Calculated properties

Formula	Symmetry	System	Method	Remark	Result
Ag3Ga intermetallic	Pm-3m	-	r²SCAN	-	softest optical mode frequency at q = 0 (negative if unstable) 84.73 cm^-1; linear CTE α_avg (300 K) 24.45 ppm/K; Grüneisen constant γ at 300 K 2.965; constant-pressure heat capacity (Cp) at 300 K 105.04 J/(mol K); S(298.15 K) 183.04 J/(mol K)
titanium vanadium arsenide TiVAs	P-62m	in the unit cell of TiCrAs	PBEsol+DMFT	-	coefficient of the T-linear term in the electronic heat capacity 16.122 mJ/(mol K²)
titanium vanadium oxide Ti3V2O9	C2/c	-	r2SCAN+U, quasi-harmonic to first order, at constant pressure, with the electrons' part, if any	-	isobaric heat capacity Cp at 300 K from r2SCAN with a Hubbard U correction 263 J/(mol K)
strontium palladium arsenide SrPd4As2	Cmmm	-	r²SCAN	-	energy above hull (E_hull) 32 meV per atom; cohesive energy 4.09 eV atom⁻¹; DOS(E_F) 0.40 per eV per atom; band value of the electronic specific heat coefficient 6.58 mJ/(mol K²); calculated density 8.45 g/cm^3
YZrP	I4/mmm	-	r²SCAN	-	energy above hull (E_hull) 73 meV per atom; cohesive energy 5.58 eV atom⁻¹; DOS(E_F) 0.68 per eV per atom; band value of the electronic specific heat coefficient 4.80 mJ/(mol K²); calculated density 5.58 g/cm^3
melt-quenched amorphous (SiO2)0.789(La2O3)0.143(ZrO2)0.069	-	-	r2SCAN+rVV10	a learned potential made the glass	S_vib at T = 300 K 2.07 k_B per atom; vibrational zero-point energy 90.3 meV per atom
Au2Bi phase	-	-	r²SCAN	-	relative formation volume ΔV_f/V_elements -10.1 %; formation enthalpy ΔH_f 5.16 kJ/mol; energy with respect to the most stable combination of other phases 5.1 kJ/mol
iridium platinum phosphide Ir3Pt2P2	Cmcm	-	PET-MAD, harmonic, on a structure that the potential relaxed and DFT didn't	-	upper-to-lower edge frequency ratio of the lowest phonon band gap (machine-learning potential, 1 if no gap) 1.44; vibrational zero-point energy calculated with a machine learning force field 34.8 meV per atom; MLIP vibrational entropy S_vib at 298 K 229.6 J/(mol K)
Zr2Fe2Zn intermetallic	Immm	-	r²SCAN	-	energy above hull (E_hull) 180 meV per atom; cohesive energy 4.50 eV atom⁻¹; DOS(E_F) 0.80 per eV per atom; band value of the electronic specific heat coefficient 9.45 mJ/(mol K²); calculated density 7.22 g/cm^3
AgAsO3	R-3	-	r2SCAN, harmonic	-	upper-to-lower edge frequency ratio of the lowest phonon band gap (r2SCAN, 1 if no gap) 1.03; r2SCAN ZPE 69.1 meV per atom; vibrational entropy S_vib at 298 K (r2SCAN) 106.0 J/(mol K)
Y8As3PS3	R-3m	-	r²SCAN	-	energy above hull (E_hull) 28 meV per atom; cohesive energy 5.49 eV atom⁻¹; DOS(E_F) 0.44 per eV per atom; band value of the electronic specific heat coefficient 15.6 mJ/(mol K²); calculated density 4.88 g/cm^3
calcium scandium copper telluride CaScCuTe3	Cmcm	-	GGA-PBEsol	-	softest optical mode frequency at q = 0 (negative if unstable) 42.34 cm^-1; linear CTE α_avg (300 K) 17.02 ppm/K; Grüneisen constant γ at 300 K 1.543; constant-pressure heat capacity (Cp) at 300 K 148.20 J/(mol K); S(298.15 K) 250.08 J/(mol K)
Zr2Co3Sn intermetallic	P6_3/mmc	-	r²SCAN	-	energy above hull (E_hull) 117 meV per atom; cohesive energy 5.06 eV atom⁻¹; DOS(E_F) 0.51 per eV per atom; band value of the electronic specific heat coefficient 7.20 mJ/(mol K²); calculated density 8.24 g/cm^3; formation energy per atom including spin-orbit coupling -0.254 eV atom⁻¹
yttrium rhodium oxide Y3RhO	Cmcm	-	r²SCAN	-	energy above hull (E_hull) 82 meV per atom; cohesive energy 5.75 eV atom⁻¹; DOS(E_F) 0.64 per eV per atom; band value of the electronic specific heat coefficient 7.55 mJ/(mol K²); calculated density 6.30 g/cm^3
zirconium tin oxide Zr3SnO8	P-43m	-	r2SCAN, harmonic	-	upper-to-lower edge frequency ratio of the lowest phonon band gap (r2SCAN, 1 if no gap) 1.01; r2SCAN ZPE 69.0 meV per atom; vibrational entropy S_vib at 298 K (r2SCAN) 220 J/(mol K)
chromium dibromide (CrBr2)	C2/m	-	r2SCAN+U+rVV10	-	heat capacity at constant volume (50 K) 32.7 J/(mol K); heat capacity at constant volume (100 K) 54.6 J/(mol K); heat capacity at constant volume (200 K) 68.1 J/(mol K); heat capacity at constant volume (298 K) 71.7 J/(mol K); heat capacity at constant volume (600 K) 74.1 J/(mol K); heat capacity at constant volume (1000 K) 74.4 J/(mol K)